Computed values

Task: estimate the LDA result for GeB₂Se₄ (space group I422).
Answer: cell volume (14 atoms) 258.7 Å³

Q: What does SevenNet-0 (machine-learned potential) give for Cs₂AuI (space group R3̄m)?
A: The conventional cell volume (hexagonal axes) is 667.9 Å³, the number of formula units Z is 3 and the volume per atom is 55.66 Å³.

Task: estimate the r2SCAN+U result for YCoW₂O₈ (space group P1̄).
Answer: volume of the conventional unit cell 279.6 Å³, number of formula units Z 2 and volume per atom 11.65 Å³

Task: estimate the r2SCAN+rVV10 result for NiSeS (space group P2₁3).
Answer: volume of the unit cell (Z = 4) 198.6 Å³ and volume per atom 16.55 Å³

Q: What does HSE06+D3 give for Cs₂ZnGe₃Te₈ (space group P2₁2₁2₁)?
A: The cell volume V is 1900 Å³ and the number of atoms in the cell is 56.

Task: estimate the PBE result for NaAg₂AlF₆ (space group Fm3̄m).
Answer: unit cell volume 528.0 Å³ and number of atoms in the cell 40

Q: What does r2SCAN give for Li₄MgIn₂GeTe₄S₄ (space group P4̄2m)?
A: The unit-cell volume (Z = 1) is 422.6 Å³ and the volume per atom is 26.41 Å³.

Q: What does PBEsol+U give for BeCdZn2O4 (space group R3m)?
A: The cell volume V (hexagonal axes) is 260.3 Å³ and the number of atoms in the cell is 24.

Task: estimate the r2SCAN result for SrLa₈Ir₅ (space group C2/m).
Answer: unit cell volume (28 atoms) 945.8 Å³ and volume per atom 33.78 Å³

Q: What does r2SCAN give for SnSiO4 (space group F-43m)?
A: The unit-cell volume is 531.1 Å³ and the number of formula units Z is 4.

Q: What does PBEsol give for diamond cubic silicon (space group Fd3̄m)?
A: The cell volume V (8 atoms) is 160.6 Å³.

Task: estimate the r2SCAN result for CaRuSi (space group P4/nmm).
Answer: unit cell volume (6 atoms) 120.1 Å³

Task: estimate the r2SCAN result for PrAg₂Si₂ (space group I4/mmm).
Answer: volume of the unit cell 193.2 Å³, number of atoms in the cell 10 and volume per atom 19.32 Å³

Task: estimate the PBE result for bcc tantalum.
Answer: unit-cell volume 36.57 Å³ and number of atoms in the cell 2

Task: estimate the PET-OMat-S+D3(BJ) (machine-learned potential) result for BiSbS2I2 (space group Pmn21).
Answer: unit cell volume (12 atoms) 352.0 Å³

Task: estimate the PBEsol result for Ga₅AlN₄As₂ (space group P3m1).
Answer: volume of the unit cell 176.1 Å³ and number of atoms in the cell 12